At the r²SCAN+U, scaled to measurement level, KCdI3 (space group C2/c, no. 15) shows a photoluminescence (PL) emission energy of divalent manganese from r2SCAN with a Hubbard U correction of 2.31 eV. At the r²SCAN+U, scaled to measurement level, Tl2Mg3Cl8 (space group C2/m, no. 12) shows a photoluminescence (PL) emission energy of divalent manganese from r2SCAN with a Hubbard U correction of 1.97 eV. According to r²SCAN+U, scaled to measurement, CaSiF6 (space group P-1) has a photoluminescence (PL) emission energy of divalent manganese from r2SCAN with a Hubbard U correction of 2.21 eV. According to r²SCAN+U, scaled to measurement, ZnInO(PO4) (space group Pnnm, no. 58) has a photoluminescence (PL) emission energy of divalent manganese from r2SCAN with a Hubbard U correction of 1.85 eV.